- Cd$_2$Cs$_3$F$_7$ in I4/mmm: the Bethe-Salpeter equation for an X-ray absorption spectrum (on r²SCAN's bands) (remark: at one of F's 3 sites) cross-section at the first peak of the F K edge by the Bethe-Salpeter equation 1.29 Mb